Simulation summary

| compound | space group | theory | result |
|---|---|---|---|
| Rh3Ir | I4/mmm | r2SCAN meta-GGA | cell volume V (8 atoms) 110.6 Å³ |
| CaMgAgAuZn | C2221 | r2SCAN+SOC | cell volume V (20 atoms) 420.7 Å³ |
| FeWCoNi | Cmme | DFT-LDA | cell volume V (16 atoms) 179.3 Å³ |
| In2Al5As6P | R3m | r2SCAN meta-GGA | cell volume V (hexagonal axes) 1009 Å³; number of atoms in the cell 42; volume per atom 24.03 Å³ |